| formula | space group | theory | interband ε2 (0.5 eV) | interband ε2 (0.75 eV) | interband ε2 (1 eV) | interband ε2 (1.25 eV) | interband ε2 (1.5 eV) | interband ε2 (2 eV) |
|---|---|---|---|---|---|---|---|---|
| tetragonal Ti2PtGa2 | P4/mbm | DFT-r2SCAN | 29 | 32 | 29 | 28 | 27 | 24 |